Calculated properties

spinel ZnIn2O4, gap: own, wavelength: 589, thickness: 500
functional: r2SCAN+rVV10 with independent particles and r2SCAN+rVV10's gap
polarization anisotropy of the absorption onset: 0.00 eV
α(589 nm): 0.11 per μm
photovoltaic efficiency limit for an absorber thickness of 500 nm: 12.8 %
electronic contribution to the relative permittivity at the independent-particle level: 4.25

InAlS2 in P3m1
functional: r2SCAN with independent particles and HSE06's gap
polarization anisotropy of the absorption onset: 0.48 eV
electronic contribution to the relative permittivity at the independent-particle level: 6.86
photovoltaic efficiency limit for an absorber thickness of 500 nm: 21.0 %
α(589 nm): 6.36 per μm